DFT results

Formula  Space group  Method  Result
Ce2TaMoN6  P21/c  r²SCAN  Mo–N nearest-neighbor distance 2.02 Å; Ta–N nearest-neighbor distance 2.06 Å; Ce–N nearest-neighbor distance 2.35 Å
Y3Mg3RhIr2  P-62m  r²SCAN  Mg–Rh nearest-neighbor distance 2.68 Å; Mg–Ir nearest-neighbor distance 2.80 Å; Y–Ir nearest-neighbor distance 2.98 Å
Ba$_2$La$_2$Mg$_2$TiWO$_{12}$  P$\bar{3}$m1  r²SCAN  W–O nearest-neighbor distance 1.92 Å; Ti–O nearest-neighbor distance 1.93 Å; Mg–O nearest-neighbor distance 2.00 Å; La–O nearest-neighbor distance 2.66 Å; Ba–O nearest-neighbor distance 2.82 Å
Ba$_7$Ta$_3$O$_{15}$  P1  r²SCAN  Ta–O nearest-neighbor distance 1.86 Å; Ba–O nearest-neighbor distance 2.55 Å
Mo$_2$FePt  P4/mmm  r²SCAN  Mo–Fe nearest-neighbor distance 2.62 Å; nearest-neighbour spacing d(Pt–Pt) 2.72 Å
BaAgSeF  P4/nmm  r²SCAN  Ba–F nearest-neighbor distance 2.65 Å; Ag–Se nearest-neighbor distance 2.78 Å
Ti$_3$IrPd$_2$  P4/mmm  r²SCAN  Ti–Ir nearest-neighbor distance 2.69 Å; Ti–Pd nearest-neighbor distance 2.78 Å
Ru$_2$MnGa  P4/mmm  r²SCAN  Ru–Mn nearest-neighbor distance 2.58 Å; Ru–Ga nearest-neighbor distance 2.60 Å
MnFe$_3$Nb$_8$O$_{24}$  P1  r2SCAN+U  Nb–O nearest-neighbor distance 1.80 Å; Fe–O nearest-neighbor distance 2.08 Å; Mn–O nearest-neighbor distance 2.13 Å
Sr$_2$CuF$_8$  P$\bar{1}$  r²SCAN  Cu–F nearest-neighbor distance 1.75 Å; nearest-neighbour spacing d(F–F) 1.97 Å; Sr–F nearest-neighbor distance 2.44 Å
TlHg$_2$MoF$_6$  Immm  r2SCAN+U  Mo–F nearest-neighbor distance 1.88 Å; Tl–F nearest-neighbor distance 2.84 Å; Hg–F nearest-neighbor distance 3.16 Å
RuZn7  Fm-3m  r²SCAN  Ru–Zn nearest-neighbor distance 2.69 Å; nearest-neighbour spacing d(Zn–Zn) 2.69 Å